{"formula": "RhTlFr2F6", "sg": "Fm-3m", "xc": "DFT-PBEsol", "remark": "without LO-TO splitting", "highest phonon wavenumber at q = 0 (without LO–TO splitting) [cm^-1]": 498}
{"formula": "m = 7 monophosphate tungsten bronze W7O25P2", "xc": "DFT-HSE06", "calculated energy band gap [eV]": 0.00}
{"formula": "4H-ZnS", "case": "Ca incorporated on the Zn sublattice (site 2 of 2), 1 of 16 replaced", "xc": "OFR2", "remark": "doubtful: it includes the strain energy of another functional's geometry", "ΔE_sub [eV]": -1.41}
{"formula": "Co2RhGa4", "sg": "I4/mmm", "xc": "DFT-r2SCAN", "remark": "metallic, and in good metals electrons carry most of the heat", "Pugh's ratio B/G": 2.14, "longitudinal wave velocity [km s⁻¹]": 5.39, "shear wave velocity [km s⁻¹]": 2.89, "Debye velocity [km s⁻¹]": 3.23, "ΘD [K]": 401, "κph,min [W/(m K)]": 1.1}
{"formula": "ZnCa2Sb2", "sg": "Cmc2_1", "xc": "r2SCAN + SOC", "remark": "The undoped crystal's own electrons and holes change the coefficient by 10 μV/K or more up to 10¹⁸ per cm³ at 600 K and up to 10¹⁹ at 900 K, and the second set's often at heavier doping and lower temperature too. Those values, of which some even have their sign reversed, hang on the gap, and on giving electrons and holes the same relaxation time. r2SCAN usually makes a gap too narrow. HSE06 gives these bands a gap of 0.49 eV", "c-axis Seebeck coefficient αc (undoped, T = 300 K) [μV K⁻¹]": 407, "c-axis Seebeck coefficient αc (undoped, T = 600 K) [μV K⁻¹]": 216, "c-axis Seebeck coefficient αc (undoped, T = 900 K) [μV K⁻¹]": 156}
{"formula": "FeSn2(CN)6", "sg": "P-3", "xc": "r2SCAN+rVV10 shifted to the HSE06 gap", "photon energy hν at the 1 per micron onset of direct absorption [eV]": 4.97, "calculated absorption onset relative to the band gap [eV]": 0.22, "photon energy hν at the 10 per micron onset of direct absorption [eV]": 5.06, "direct-transition absorption coefficient α(589 nm) [per μm]": 0.00, "ideal solar cell efficiency η (thickness L = 0.5 μm, direct absorption) [%]": 0.0}
{"formula": "HgAs2O6", "sg": "P-31m", "case": "holes", "xc": "r2SCAN + SOC", "S at carrier concentration 1e+18 cm⁻³ and T = 900 K [μV K⁻¹]": 827, "S at carrier concentration 1e+19 cm⁻³ and T = 900 K [μV K⁻¹]": 632, "S at carrier concentration 1e+20 cm⁻³ and T = 900 K [μV K⁻¹]": 433, "S at carrier concentration 1e+21 cm⁻³ and T = 900 K [μV K⁻¹]": 234}
{"formula": "Bi3Mg4K", "sg": "R-3m", "xc": "DFT-r2SCAN", "reciprocal of the direction-averaged inverse hole effective mass [m_0]": 0.159}
{"formula": "(0 0 1) Ni2LuSi2 surface", "sg": "I4/mmm", "case": "terminated by Lu over Si", "xc": "DFT-r2SCAN", "work function φ [eV]": 3.17}
{"formula": "HgAg2SCl2", "sg": "Cmc2_1", "xc": "r2SCAN+rVV10", "average Bader volume per Ag atom [Å3]": 20.9, "average Bader volume per Hg atom [Å3]": 22.6, "average Bader volume per S atom [Å3]": 24.2, "average Bader volume per Cl atom [Å3]": 25.9}
{"formula": "CdO", "sg": "F-43m", "experiment": "CdO (Fm-3m): linear thermal expansion coefficient = 14.33 10⁻⁶/K (305 to 1005 K)", "xc": "r2SCAN, quasi-harmonic to first order", "r2SCAN-calculated average linear thermal expansivity at T = 300 K [ppm/°C]": 0.5, "r2SCAN average linear TEC in the range 300–1000 K [ppm/°C]": 1.8, "mode-averaged Grüneisen parameter at 300 K calculated with the r²SCAN functional": 0.08, "r2SCAN thermal pressure coefficient at 300 K [MPa/K]": 0.17}
{"formula": "Bi2SnPd6", "sg": "Pnma", "xc": "r2SCAN+rVV10", "formation energy per atom [eV/atom]": -0.33}
{"formula": "BaAsF7", "sg": "P-1", "case": "hole-type charge carriers", "xc": "HSE06 + SOC", "S at carrier concentration 1e+18 cm⁻³ and T = 900 K [μV K⁻¹]": 755, "S at carrier concentration 1e+19 cm⁻³ and T = 900 K [μV K⁻¹]": 556, "S at carrier concentration 1e+20 cm⁻³ and T = 900 K [μV K⁻¹]": 357, "S at carrier concentration 1e+21 cm⁻³ and T = 900 K [μV K⁻¹]": 153}
{"formula": "ordered Ga0.25Al0.75N", "sg": "P-43m", "case": "Ga-site vacancy", "xc": "r2SCAN with HSE06 band edges", "(3-/2-) thermodynamic transition level above the valence band edge [eV]": 3.54, "(3-/2-) thermodynamic transition level below the conduction band edge [eV]": 1.09}
{"formula": "Sc4SiO8", "sg": "C2/m", "xc": "SevenNet-l3i5 (machine-learned potential)", "lowest zone-center optical phonon frequency (negative if imaginary) [cm^-1]": -201.5}
{"formula": "Ni2PrSi2", "sg": "I4/mmm", "xc": "DFT-r2SCAN", "shear modulus G [GPa]": 73.7, "modulus of elasticity [GPa]": 186, "Poisson ratio": 0.27, "crystallographic density Dx [g/cm3]": 6.59, "bulk modulus [GPa]": 132, "universal elastic anisotropy index": 0.27}
{"formula": "ScFeLa2Se6", "sg": "Fm-3m", "case": "at p = 1 GPa", "xc": "DFT-PBEsol", "electronic density of states near the Fermi level (within about 0.2 eV) [states/eV per atom]": 0.568, "spin polarization near EF [%]": -82.59, "maximum atom-resolved spin moment [μB]": 0.882}
{"formula": "Cd2Na14O9", "sg": "P-3", "xc": "r2SCAN + SOC", "energy separation of the spin-split valence bands [meV]": 0.00, "spin-splitting coefficient αVB [eV Å]": 0.00, "magnitude of the conduction-band spin splitting [meV]": 0.00, "conduction-band spin-splitting coefficient α [eV Å]": 0.00}
{"formula": "BeNaAs", "sg": "P6_3/mmc", "xc": "r2SCAN + SOC", "intrinsic Seebeck coefficient at 900 K with DOS scattering [μV K⁻¹]": 576}
{"formula": "CdCa2As2", "sg": "Cmc2_1", "case": "at 300 kelvin", "xc": "r2SCAN+rVV10", "third-order force as a percentage of the second-order force for classical thermal displacements": 19, "4ph percentage of the scattering rate of heat-carrying modes": 5, "percent of lattice heat conduction due to interband phonon tunneling": 8}
{"formula": "CaLiZrIn", "sg": "F-43m", "xc": "DFT-HSE06", "lowest zone-center optical phonon frequency (negative if imaginary) [cm^-1]": 125.6}
{"formula": "SnHf2Sb3", "sg": "P-4m2", "xc": "DFT-HSE06", "electronic density of states near the Fermi level (within about 0.4 eV) [states/eV per atom]": 0.297}
{"formula": "LiAuF6", "sg": "R-3", "case": "with the lattice vectors of AuAgF6", "xc": "DFT-HSE06", "calculated minimum direct band gap [eV]": 4.121}
{"formula": "Heusler Fe2MnSi", "case": "under uniaxial strain of +1.5% in the [001] direction, other dimensions fixed", "xc": "DFT-r2SCAN", "electronic density of states near the Fermi level (within about 0.2 eV) [states/eV per atom]": 0.950, "mean magnitude of the group velocity on the Fermi surface [10⁵ m/s]": 2.451, "spin polarization near EF [%]": -9.48, "maximum atom-resolved spin moment [μB]": 2.225}
{"formula": "Ti6VO12", "sg": "P1", "case": "(10-2) surface", "xc": "DFT-r2SCAN", "work function φ [eV]": 4.08}
{"formula": "PdSrBa14", "sg": "Amm2", "xc": "DFT-r2SCAN", "Pd quadrupolar coupling magnitude [MHz]": 45.0, "highest pure quadrupole resonance frequency of palladium [MHz]": 12.1}
{"formula": "Zn3RhSr", "sg": "C2/m", "xc": "DFT-r2SCAN", "imaginary part of the interband dielectric function at 3 eV": 6.3, "imaginary part of the interband dielectric function at 5 eV": 4.9}
{"formula": "ordered Rh2As0.5P0.5", "sg": "P4/mmm", "xc": "DFT-r2SCAN", "ε1 at 633 nm": 0.99, "imaginary relative permittivity (2nk) at 633 nm": 16}
{"formula": "Pt2AgTe3", "sg": "P-3m1", "xc": "DFT-r2SCAN", "stiffness coefficient c11 [GPa]": 106, "stiffness coefficient c12 [GPa]": 39.1, "stiffness coefficient c13 [GPa]": 37.1, "stiffness coefficient c33 [GPa]": 55.3, "stiffness coefficient c44 [GPa]": 14.7, "stiffness coefficient c14 [GPa]": 8.9}
{"formula": "TaS3", "sg": "P21/m", "case": "at 300 K", "xc": "r2SCAN+rVV10", "median vg of heat-carrying phonons along the direction of lowest κ [km s⁻¹]": 1.3, "κ-weighted median phonon lifetime for transport along the least conductive direction [ps]": 87}
{"formula": "PtTeI2", "sg": "P21/m", "xc": "SCAN+rVV10", "reciprocal of the direction-averaged inverse hole effective mass [m_0]": 0.669}
{"formula": "SnIrTe", "sg": "P2_1/c", "xc": "SOGGA11", "remark": "doubtful: it includes the strain energy of another functional's geometry", "formation energy per atom [eV/atom]": -0.55}